Simulation summary

Q: What does r2SCAN give for SnS2 [Fd-3m]?
A: The shear modulus (Hill average) is 29.85 GPa, the Young's modulus (Hill average) is 73.41 GPa, the elastic constant C11 is 72.28 GPa, the elastic constant C12 is 31.73 GPa and the elastic constant C44 is 38.69 GPa.

Task: estimate the PET-OMat-S (machine-learned potential) result for HfTiIr2Co2Ga2 [P-4m2].
Answer: shear modulus (Hill average) 53.35 GPa, Young's modulus (Hill average) 146.4 GPa, elastic constant C11 289.1 GPa, elastic constant C12 101.6 GPa, elastic constant C13 177.2 GPa and elastic constant C33 227.2 GPa

Task: estimate the PET-MAD-S 1.6 (machine-learned potential) result for Mg3ZnSi4As8 [P1].
Answer: shear modulus (Hill average) 33.52 GPa, Young's modulus (Hill average) 85.28 GPa, highest zone-centre vibration of the computed cell 402.7 cm⁻¹, energy of mixing from MgSiAs2 and ZnSiAs2 in the Pna21 structure 8.375 meV/atom, Poisson's ratio (Hill average) 0.272 and longitudinal speed of sound in a polycrystal 5.290 km/s

Task: estimate the SevenNet-l3i5 (machine-learned potential) result for MoPdNi2Ge2 [P4mm].
Answer: shear modulus (Hill average) 35.07 GPa, Young's modulus (Hill average) 98.58 GPa, elastic constant C11 198.1 GPa, elastic constant C12 176.6 GPa, elastic constant C13 139.8 GPa and elastic constant C33 260.9 GPa